First-principles data

Q: What does r2SCAN give for the (102) surface of MnFe2Pd (Immm)?
A: The work function is 4.0 eV.

Q: What does r2SCAN give for a (110) film of Au2La (~8 Å thick, outermost Au replaced by Pt)?
A: The work function is 3.4 eV.

Q: What does r2SCAN give for a (11-22)-oriented surface of hP16-B3W (terminated by 3 B over 2 W)?
A: The work function is 4.8 eV.

Q: What does r2SCAN give for the (111) surface of Ni2MnIn (Fm-3m) (ending in Ni over In)?
A: The work function is 4.4 eV.

Q: What does r2SCAN give for a (100)-oriented surface of orthorhombic B2MgNi5 (Immm) (non-spin-polarized)?
A: The work function is 4.4 eV.

Task: estimate the r2SCAN result for the (0001) surface of MnNb3S6 (P6322).
Answer: work function 4.0 eV

Q: What does r2SCAN+rVV10 give for the (010) surface of InPb3Bi (Cm)?
A: The work function is 4.0 eV.

Task: estimate the r2SCAN result for the (101) surface of CaAuSi (Imm2) (ending in Ca over 2 Au).
Answer: work function 2.5 eV

Q: What does r2SCAN give for a (10-10)-oriented surface of hexagonal Al3CZr5 (P63/mcm) (terminated by Al over Zr)?
A: The work function is 4.6 eV.

Q: What does r2SCAN give for a (112)-oriented surface of triclinic AgF6Pt (P-1) (terminated by F over F and 4 F)?
A: The work function is 8.3 eV.

Task: estimate the HSE06 result for a (10-10)-oriented surface of hexagonal AuGa3Ge2La3 (P-62m) (6.3 Å thick film).
Answer: work function 2.6 eV

Q: What does r2SCAN give for a (101)-oriented surface of tetragonal Al8CaFe4 (I4/mmm) (terminated by a half-occupied layer of Al over CaFe2Al2)?
A: The work function is 3.7 eV.